Task: estimate the r²SCAN result for ZrTiGa (space group No. 194).
Answer: E_f -0.5 eV atom⁻¹